PET-OMat-S (machine-learned potential) predicts that monoclinic BaAl2ZrO6 [P2_1/c] has a unit-cell volume (20 atoms) of 280.7 Å³ and a volume per atom of 14.04 Å³.